We ran DFT (r2SCAN) on TaMoC2 in C2/m and found that its cell volume V is 260.4 Å³ and its number of atoms in the cell is 24. We ran PET-OMat-S (machine-learned potential) on cubic CaO6SrTi2 in Fm-3m and found that its unit cell volume (40 atoms) is 480.5 Å³. When monoclinic Au3Bi2Cs3 in P21/m is calculated with DFT (r2SCAN), the unit cell volume (Z = 2) is 666.6 Å³. When tetragonal CrMoPt2Ti4 in P4/mmm is calculated with MS-B86bl (remark: doubtful: the cells may be in different spin or electronic states, so their differences needn't come from the stated change), the unit-cell volume is 120.8 Å³, the number of formula units Z is 1 and the volume per atom is 15.10 Å³. We ran HISS on orthorhombic B2Fe3Ni in Fmm2 and found that its volume of the unit cell is 221.0 Å³, its number of formula units Z is 4 and its volume per atom is 9.210 Å³. When monoclinic Hf5N6Nb in C2/m is calculated with DFT-PBEsol, the unit cell volume is 268.6 Å³ and the number of atoms in the cell is 24. When triclinic C6H4ClNO2 in P1 is calculated with HSE06+D3(BJ), the unit cell volume (14 atoms) is 157.0 Å³ and the volume per atom is 11.21 Å³. We ran DFT (r2SCAN) on cubic GeIrMn3 in P213 and found that its cell volume is 293.4 Å³ and its number of formula units Z is 4. We ran DFT (r2SCAN) on rhombohedral AsHf12Li24N23 in R3 and found that its unit cell volume (hexagonal axes, 180 atoms) is 1843 Å³. When tetragonal Rh2Sn2U in I4/mmm is calculated with DFT-PBEsol (remark: not the ground state), the volume of the conventional unit cell is 202.9 Å³, the number of formula units Z is 2 and the volume per atom is 20.29 Å³. We ran r2SCAN+rVV10 on triclinic C14H14Au2Cl2FeO2 in P-1 and found that its volume of the conventional unit cell is 763.0 Å³, its number of atoms in the cell is 70 and its volume per atom is 10.90 Å³. When monoclinic Ag4S3TeTi in Cm is calculated with PET-OMat-S (machine-learned potential), the unit cell volume (Z = 2) is 437.9 Å³. We ran PBEsol+D3 on orthorhombic CsH2I in Pmmn and found that its unit cell volume (Z = 2) is 235.3 Å³. We ran PET-OMAD-S (machine-learned potential) on monoclinic InN6Sc4Y in C2/m and found that its volume of the conventional unit cell (24 atoms) is 285.9 Å³. We ran hybrid DFT (HSE06) on BiTaO4 in Pnna and found that its unit-cell volume (24 atoms) is 333.4 Å³. When monoclinic GaO8RhV2 in C2/m is calculated with r2SCAN+U, the conventional cell volume is 281.0 Å³, the number of formula units Z is 2 and the volume per atom is 11.71 Å³.